Computed values

At the r2SCAN+rVV10 level, BaTiO3(110) [P4mm] with a Nb3Al2C(110) [P4132] overlayer shows a shortest interfacial contact distance of 1.77 Å and an interfacial dipole of 0.447 eV.
According to r2SCAN with HSE06 band edges, a missing Sr atom (v_{Sr}) in delta′-SrSiO3 (P21/c) (site 4e at 0.22 0.1 0.13, in the growth that favours it most) (remark: further charges may be stable) has an energy of formation for net charge +2 with the electron chemical potential at the VBM of 3.34 eV, an energy of formation for net charge +1 with the electron chemical potential at the VBM of 3.66 eV, an energy of formation for net charge 0 with the electron chemical potential at the VBM of 4.37 eV, an energy of formation for net charge -1 with the electron chemical potential at the VBM of 4.94 eV and an energy of formation for net charge -2 with the electron chemical potential at the VBM of 7.14 eV.
According to r2SCAN, K3LuMn2O7 (P63/mmc) has a total magnetic moment per atom of 0.46 μ_B/atom.
According to r2SCAN, Rb2Cu3F8 (C2/m) has an energy above the convex hull of 74 meV per atom, a cohesive energy of 3.73 eV/atom and a D_calc of 4.01 g cm⁻³.
According to r2SCAN+rVV10, CsLuCdTe3 (Cmcm) (at 300 K) has a wavenumber below which modes carry 50% of the heat in a polycrystal with 100 nm grains of 34 1/cm and a wavenumber below which modes carry 90% of the heat in a polycrystal with 100 nm grains of 87 1/cm.
According to r2SCAN, K2TlInBr4 (P2/m) has a min. optical phonon freq. at Γ (imag. as negative) of 25.53 1/cm, an ε∞ (isotropic average) of 3.377 and a directionally averaged long-wavelength refractive index of 1.838.
According to r2SCAN+rVV10, C13H22N2O (P-1) has a mean Bader effective charge QB of C of 0.21 e, a mean Bader effective charge QB of H of 0.04 e, a mean Bader effective charge QB of O of -1.27 e and a mean Bader effective charge QB of N of -1.19 e.
According to revM11, Mg2Cd2S3Te (R3m) has a theoretical band gap of 6.52 eV.
At the r2SCAN+rVV10 level, amorphous Hf67Si28Al5 oxynitride with 50% N (remark: a learned potential made the glass) shows a harmonic lattice specific heat CV at 500 K of 0.360 J/(g K) and a harmonic lattice specific heat CV at 600 K of 0.376 J/(g K).
At the r2SCAN level, RhSbO4 (P21/c) shows an energy above the convex hull of 5 meV per atom, a cohesive energy of 4.52 eV/atom, a D_calc of 7.14 g cm⁻³ and a ΔEf with SOC of -1.295 eV/atom.
According to r2SCAN, NiRhB (C2/m) has an unscreened Drude plasma energy of 4.18 eV, a lowest principal unscreened plasma frequency of 3.92 eV, a lowest plasmon excitation energy of 22.44 eV, a localised surface plasmon Q factor (−ε1/ε2) for 633 nm light of 0.15, a solar absorptance of an opaque sample of 38 % and a visible light transmittance of a 10 nm film of 27 %.
At the r2SCAN+U level, BaCoF4 (Cc) shows a m*_DOS (electrons) of 48 m_e, a NC (300 K) of 8.2e+21 per cm³, a CB1–CB2 separation within the CBM spin channel of 0.00 eV, a DOS effective mass m*_DOS (holes) of 24 m_e, an effective DOS Nv (T = 300 K) of 3e+21 per cm³ and an energy separation to the next valence band of the same spin of 0.00 eV.
According to HSE06, TiPt4 (R-3m) has a formation enthalpy of -0.42 eV/atom.
According to SevenNet-l3i5 (machine-learned potential), Nb4SiC2Sb (P-6m2) has a min. optical phonon freq. at Γ (imag. as negative) of 72.12 1/cm.
According to r2SCAN+rVV10, Ga3SbTe3 (R3m) has a formation enthalpy of -0.32 eV/atom.
According to r2SCAN, Sr2Ga2Ge3 (Cmcm) has a density of states at the Fermi level of 0.34 per eV per atom.